First-principles data

formula & space group & method & remark & result \\
\hline
cubic Sc$_{2}$RuGe & F-43m, cubic & r2SCAN, harmonic & - & upper bound over lower bound of the lowest forbidden phonon frequency range (DFT-r2SCAN, 1 if there is none) 1; zero-point energy (r2SCAN) 32.5 meV atom⁻¹; lattice vibrational entropy (r2SCAN, T = 298 K) 134.4 J/(mol K) \\
amorphous Ta$_{2}$O$_{5}$-La$_{2}$O$_{3}$-Nb$_{2}$O$_{5}$-TiO$_{2}$ (molar ratio 45.9:27.5:10.1:16.5) & - & r2SCAN+rVV10 & a learned potential made the glass & vibrational entropy at 300 K 2.56 k_B per atom; E$_{ZPE}$ 67.2 meV atom⁻¹ \\